First-principles data

WNi3 [P63/mmc]
functional: DFT (PBEsol)
C33: 477.4 GPa
C44: 83.68 GPa
Poisson's ratio (Hill): 0.326
longitudinal sound speed in the polycrystalline material: 5.601 km/s
polycrystalline transverse sound velocity: 2.845 km/s
Debye temperature from elastic wave velocities: 420.1 K